Within DFT (r2SCAN), PtHg (P4/mmm) is found to have a L* value of 77, a CIELAB a* of 3, a yellowness (b*) of 3 and a CIE 1976 a,b chroma of 5.

Within Boltzmann equation in r²SCAN, with Al's mass set to 9, AlSi2ON3 (P2_1/m, #11) (temperature: 300, grain: 20, mass of: Al, mass: 9.0) is found to have an average lattice thermal conductivity at 300 K (BTE, r2SCAN) with the atomic mass of one element changed of 148.28 W/m-K, a r2SCAN Boltzmann-transport lattice thermal conductivity κl along the best-conducting direction at 300 K after mass substitution on one element of 252.79 W/m-K, a lowest directional κL at 300 K (r2SCAN, phonon BTE, mass of one element altered) of 92.49 W/m-K, a κ_lat anisotropy ratio (max/min) at 300 K from the r2SCAN phonon BTE with mass substitution on a single element of 2.73, a direction-averaged κL at 300 K without isotope scattering (r2SCAN phonon BTE, modified atomic mass for one element) of 152.59 W/m-K and a mean fractional linewidth ⟨Γ/ω⟩ at T = 300 K from the phonon BTE (r2SCAN, one element assigned a different mass) of 0.20 %.

LaCu2 (P6/mmm, #191) was studied in DFT (r2SCAN), where its single-crystal elastic constant C11 equals 109 GPa, its single-crystal elastic constant C12 equals 81.2 GPa, its single-crystal elastic constant C13 equals 51.8 GPa, its single-crystal elastic constant C33 equals 83.6 GPa and its single-crystal elastic constant C44 equals 17.5 GPa.

Within DFT (r2SCAN), LaNiIn (P-62m, #189) is found to have an imaginary part of the interband dielectric function at 3 eV of 12 and an imaginary part of the interband dielectric function at 5 eV of 5.0.